Computed values

formula	symmetry	functional	remark	result
YScO2(O2)	Cm	r2SCAN meta-GGA	signs depend on the cell's orientation	linear electrooptic coefficient r21 (electronic only) -0.43 pm/V; linear electrooptic coefficient r62 (electronic only) -0.40 pm/V; linear electrooptic coefficient r11 (electronic only) 0.24 pm/V; linear electrooptic coefficient r42 (electronic only) -0.47 pm/V; linear electrooptic coefficient r53 (electronic only) -0.31 pm/V; linear electrooptic coefficient r33 (electronic only) 0.15 pm/V
Ti2Mg3O7	Cmc2_1, no. 36	r2SCAN meta-GGA	signs depend on the cell's orientation	linear electrooptic coefficient r33 (electronic only) 2.15 pm/V; linear electrooptic coefficient r42 (electronic only) 0.53 pm/V; linear electrooptic coefficient r23 (electronic only) 0.52 pm/V; linear electrooptic coefficient r13 (electronic only) 0.12 pm/V; linear electrooptic coefficient r51 (electronic only) 0.11 pm/V
BaPdI4O12	P1, no. 1	r2SCAN meta-GGA	signs depend on the cell's orientation	linear electrooptic coefficient r33 (electronic only) 2.63 pm/V; linear electrooptic coefficient r32 (electronic only) -0.72 pm/V; linear electrooptic coefficient r11 (electronic only) -0.86 pm/V; linear electrooptic coefficient r43 (electronic only) -0.75 pm/V; linear electrooptic coefficient r21 (electronic only) -0.25 pm/V; linear electrooptic coefficient r53 (electronic only) -0.71 pm/V
α-aluminum orthoarsenate	-	r2SCAN meta-GGA	signs depend on the cell's orientation	linear electrooptic coefficient r11 (electronic only) -0.50 pm/V; linear electrooptic coefficient r41 (electronic only) 0.00 pm/V